Calculated properties

With r2SCAN, we obtain for Ir12Sr2Si7 [P-6] a plasma frequency ωp of 1.73 eV, an rms Fermi velocity ⟨v_F²⟩^(1/2) of 2.11 ×10⁵ m/s, a resistivity–mean free path product (ρλ) of 39.9 ×10⁻¹⁶ Ω m², a lowest free-carrier plasma energy of 1.30 eV, a Drude plasma energy (maximum over directions) of 2.37 eV and a ρ × λ (best axis) of 20.6 ×10⁻¹⁶ Ω m².